Computed values

r2SCAN meta-GGA gives LuThPt₂ in Amm2, #38 an unscreened plasma energy of the conduction electrons of 4.50 eV, a smallest principal Drude plasma energy ħω_p of 3.69 eV, a lowest plasmon energy of 13.65 eV, a plasmonic FOM (−Re ε/Im ε) at 633 nm of 0.15, a solar absorptance at zero transmittance of 43 % and a fraction of daylight transmitted by a 10-nm-thick film of 38 %.
r2SCAN+rVV10 gives ordered PtTe₀.₅Se₀.₅ in R3m, #160 an unscreened plasma energy of the conduction electrons of 5.94 eV, a smallest principal Drude plasma energy ħω_p of 4.73 eV, a lowest plasmon energy of 15.84 eV, a solar absorptance at zero transmittance of 38 %, a fraction of daylight transmitted by a 10-nm-thick film of 20 % and a bandwidth of hyperbolic dispersion of 0.00 eV.
r2SCAN meta-GGA gives V6PdGe in Pm-3 an unscreened plasma energy of the conduction electrons of 1.96 eV, a solar absorptance at zero transmittance of 36 %, a fraction of daylight transmitted by a 10-nm-thick film of 15 % and an average imaginary part of the interband relative permittivity (800–2500 nm) of 57.
r2SCAN meta-GGA predicts that ZrNiAs2 in P4/nmm has an unscreened plasma energy of the conduction electrons of 4.34 eV, a smallest principal Drude plasma energy ħω_p of 2.75 eV, a lowest plasmon energy of 19.31 eV, a plasmonic FOM (−Re ε/Im ε) at 633 nm of 0.12, a solar absorptance at zero transmittance of 38 % and a fraction of daylight transmitted by a 10-nm-thick film of 20 %.
r2SCAN meta-GGA predicts that Nb₃Mo₅ in Imm2, #44 has an unscreened plasma energy of the conduction electrons of 6.99 eV, a smallest principal Drude plasma energy ħω_p of 6.08 eV, a lowest plasmon energy of 11.12 eV, a plasmonic FOM (−Re ε/Im ε) at 633 nm of 0.12, a solar absorptance at zero transmittance of 32 % and a fraction of daylight transmitted by a 10-nm-thick film of 14 %.
r2SCAN meta-GGA gives Zr₆IrN₄ in Cmcm, #63 an unscreened plasma energy of the conduction electrons of 3.51 eV, a smallest principal Drude plasma energy ħω_p of 2.24 eV, a lowest plasmon energy of 15.09 eV, a plasmonic FOM (−Re ε/Im ε) at 633 nm of 0.43, a solar absorptance at zero transmittance of 38 % and a fraction of daylight transmitted by a 10-nm-thick film of 31 %.
r2SCAN meta-GGA gives Mg₃Au₂Ga₄ in C2/m, #12 an unscreened plasma energy of the conduction electrons of 5.87 eV, a smallest principal Drude plasma energy ħω_p of 5.41 eV, a lowest plasmon energy of 13.15 eV, a plasmonic FOM (−Re ε/Im ε) at 633 nm of 0.35, a solar absorptance at zero transmittance of 29 % and a fraction of daylight transmitted by a 10-nm-thick film of 15 %.
r2SCAN meta-GGA gives Ca₂RhIn₆ in P3̄m1, #164 an unscreened plasma energy of the conduction electrons of 4.39 eV, a smallest principal Drude plasma energy ħω_p of 4.19 eV, a lowest plasmon energy of 11.73 eV, a plasmonic FOM (−Re ε/Im ε) at 633 nm of 0.69, a solar absorptance at zero transmittance of 32 % and a fraction of daylight transmitted by a 10-nm-thick film of 27 %.